Ag₈Ca₁₉N₇ in Fm3̄m
functional: r2SCAN
net magnetic moment: 0.00 μB/formula unit

Bi₂LaO₄Br in P4/mmm
functional: r2SCAN
magnetic moment: 0.00 μB per formula unit

vanadium dioxide fluoride (VO₂F) in Pmmn
functional: r²SCAN+rVV10
magnetic moment per formula unit: 0.00 μB

Sc₄Sb₃Te in P6₃/mmc
functional: r²SCAN+rVV10
magnetic moment: 0.00 μB per formula unit

lithium nickel dioxide (LiNiO₂) in C2/m
functional: r²SCAN+U+rVV10
magnetic moment per formula unit: 1.0 μB

Ce5Y3N8 in R-3m
functional: r2SCAN
total magnetic moment: 0.00 μB/formula unit

GaMnSr₃O₆ in C2/c
functional: r2SCAN
total spin moment: 0.00 μB per formula unit

MgNiO2 in Pm
functional: r²SCAN+U
magnetic moment per formula unit: 0.00 μB

Ir₂SrS₄ in P2₁/m
functional: r²SCANh
net moment: 0.00 μB/formula unit

PdMnTe₄ in C2/m
functional: HSE06
remark: other calculations of this phase find no net moment
total magnetization per formula unit: 3.30 Bohr magnetons

Ti3AlO in Pm-3m
functional: r2SCAN
net moment per formula unit: 1.41 μB

TlRbS in I4̄m2
functional: PBE
total magnetic moment: 0.00 μB/formula unit

Ni₂Co in Immm
functional: r2SCAN
total magnetic moment per formula unit: 3.3 μB

HfZrCrN₃ in I4mm
functional: PBE
remark: another spin order may be lower
magnetic moment: 2.48 μB per formula unit

L12 MnPd3 in Pm-3m
functional: r2SCAN
remark: the magnetic order is undecided
total spin moment: 0.00 μB per formula unit

CuY₂Se in Cmcm
functional: r2SCAN
net magnetic moment: 0.00 μB per formula unit

Sc₄Ag₂O₇ in P6₃/mmc
functional: r²SCAN+rVV10
total spin moment: 0.00 μB per formula unit

GdNi4B in P6/mmm
functional: r2SCAN
total spin moment: 7.04 μB/formula unit

VCd₂BiO₆ in Cmc2₁
functional: r2SCAN
total magnetization per formula unit: 0.00 Bohr magnetons

CuNaK₂O₂ in P4₂/mnm
functional: PBE
magnetic moment: 0.00 μB/formula unit

VCrO₃ in R3c
functional: r²SCAN+U
net moment per formula unit: 0.00 μB

CrNaSe₂ in R3̄m
functional: PW91
total spin moment: 3.0 μB per formula unit

Au₂NiZnO₆ in C2/c
functional: r²SCAN+U
net magnetic moment: 0.00 μB per formula unit

Sn₈Ni₇ in P2/m
functional: r2SCAN
net magnetic moment: 0.00 μB per formula unit

Ba2Co2O5 in P21/c
functional: r²SCAN+U
total magnetic moment per formula unit: 0.00 μB

Al₈Cr₄Dy in I4/mmm
functional: r2SCAN
remark: 4f moments left out
magnetic moment per formula unit: 0.00 μB

CoSrF₅ in P2₁/c
functional: r2SCAN
net magnetic moment: 0.00 μB per formula unit

Zr₃Mg₂ in P3̄m1
functional: r2SCAN
total spin moment: 0.00 μB per formula unit

Cu₁₅Y₂Ca in P6/mmm
functional: r2SCAN
net magnetic moment: 0.00 μB per formula unit

Co₄Ca₇Na₅N₁₂ in C2
functional: r2SCAN
total spin moment: 0.00 μB/formula unit

Pd₃KBr₇ in P2
functional: r²SCAN+rVV10
net moment per formula unit: 0.00 μB

titanium(II) fluoride (TiF₂) in Fm3̄m
functional: LDA
remark: other calculations of this phase find no net moment
total spin moment: 2.00 μB per formula unit